With a learned potential, harmonic, at constant volume, without any electrons' part, on a structure that the potential relaxed and DFT didn't, we obtain for Sr2Nb2O7 in Ima2, no. 46 a lattice specific heat C_v at 298 K (harmonic phonons, ML potential) of 214 J/(mol K). Measurements on Sr2Nb2O7 (Cmc21) find a heat capacity of 216.6 J/(mol K) (298.15 K). Calculations on Sc2InP in P63/mmc (at: M) with a learned potential, harmonic, at constant volume, without any electrons' part, on a structure that the potential relaxed and DFT didn't yield a lattice specific heat C_v at 298 K (harmonic phonons, ML potential) of 90.8 J/(mol K). Calculations on Zr2Al in P63/m, no. 176 with a learned potential, harmonic, at constant volume, without any electrons' part, on a structure that the potential relaxed and DFT didn't yield a lattice specific heat C_v at 298 K (harmonic phonons, ML potential) of 69.6 J/(mol K). With a learned potential, harmonic, at constant volume, without any electrons' part, on a structure that the potential relaxed and DFT didn't, we obtain for Zr2SnC MAX phase (element: C) a lattice specific heat C_v at 298 K (harmonic phonons, ML potential) of 84.4 J/(mol K). Calculations on CaCrP2O7 in P-1 (element: Ca) with a learned potential, harmonic, at constant volume, on a structure that the potential relaxed and DFT didn't yield a lattice specific heat C_v at 298 K (harmonic phonons, ML potential) of 178 J/(mol K). With a learned potential, harmonic, at constant volume, without any electrons' part, on a structure that the potential relaxed and DFT didn't, we obtain for HgSe in F-43m a lattice specific heat C_v at 298 K (harmonic phonons, ML potential) of 48.4 J/(mol K). In the lab, HgSe (F-43m) shows a heat capacity of 50.4 J/(mol K) (300 K). Calculations on Gd2RuO5 in C2/m, no. 12 with PET-OMat, harmonic, at constant volume, on a structure that the potential relaxed and DFT didn't yield a lattice specific heat C_v at 298 K (harmonic phonons, ML potential) of 163.2 J/(mol K). With PET-OMat, harmonic, at constant volume, on a structure that the potential relaxed and DFT didn't, we obtain for La2TiAu4O2 in I4/mmm, no. 139 a lattice specific heat C_v at 298 K (harmonic phonons, ML potential) of 210.6 J/(mol K). Calculations on TaCoSi2 in Cmce, no. 64 with PET-MAD, harmonic, at constant volume, on a structure that the potential relaxed and DFT didn't yield a lattice specific heat C_v at 298 K (harmonic phonons, ML potential) of 87.2 J/(mol K). With a learned potential, harmonic, at constant volume, without any electrons' part, on a structure that the potential relaxed and DFT didn't, we obtain for ScV6Ge6 in P6/mmm a lattice specific heat C_v at 298 K (harmonic phonons, ML potential) of 294 J/(mol K). With a learned potential, harmonic, at constant volume, without any electrons' part, on a structure that the potential relaxed and DFT didn't, we obtain for Tl2Ti2O7 in C2/m, no. 12 a lattice specific heat C_v at 298 K (harmonic phonons, ML potential) of 213 J/(mol K). With a learned potential, harmonic, at constant volume, without any electrons' part, on a structure that the potential relaxed and DFT didn't, we obtain for NaGdTi2O6 in Pmn21, no. 31 a lattice specific heat C_v at 298 K (harmonic phonons, ML potential) of 193 J/(mol K). With PET-OMat, harmonic, at constant volume, on a structure that the potential relaxed and DFT didn't, we obtain for TiIn2Sn in P2/m a lattice specific heat C_v at 298 K (harmonic phonons, ML potential) of 96.8 J/(mol K). With a learned potential, harmonic, at constant volume, without any electrons' part, on a structure that the potential relaxed and DFT didn't, we obtain for TeO2 in Pbcn, no. 60 a lattice specific heat C_v at 298 K (harmonic phonons, ML potential) of 56.7 J/(mol K). Measurements on TeO2 (P41212) find a heat capacity of 15.89 cal/(mol K) (298 K). Calculations on NaGaCr2O4 in R3m, no. 160 with PET-OMat, harmonic, at constant volume, on a structure that the potential relaxed and DFT didn't yield a lattice specific heat C_v at 298 K (harmonic phonons, ML potential) of 155.2 J/(mol K). With a learned potential, harmonic, at constant volume, without any electrons' part, on a structure that the potential relaxed and DFT didn't, we obtain for Y2O2(O2) in C2/m, no. 12 a lattice specific heat C_v at 298 K (harmonic phonons, ML potential) of 115.8 J/(mol K).